DFT results

With PET-MAD (on structures that it relaxed, not DFT), we obtain for the (131) surface of orthorhombic TbCoGe$_3$ in Cmmm, #65 an energy barrier for CH$_4$(ads) dissociation from a machine learning force field (MLFF), with structures optimised by the same model of 0.60 eV.